Computed values

## PdAuF6 (space group P21/c)
r²SCAN+rVV10 results
highest phonon frequency: 625 cm-1
highest longitudinal phonon frequency at gamma: 625 cm-1
mean phonon frequency: 277 cm-1
Debye temperature of the mean phonon frequency: 531 K
widest phonon gap: 69 cm-1
zero point energy: 51.4 meV/atom

## Pd2AuF8 (space group C2/m)
DFT-r2SCAN results
electron effective mass: 1.40 electron masses

## InAuZrTe3 (space group P21/m), (010) surface, 4.1 Å slab
DFT-HSE06 results
calculated band gap: 1.74 eV

## Rb2CuPS4 (space group Fddd)
DFT-HSE06 results
calculated band gap: 2.82 eV